Computed values

HISS predicts that BiSbZr2 [R3m] (uniaxial strain ∥ [0001]: -1.5%) has a theoretical bandgap energy of 0.00 eV.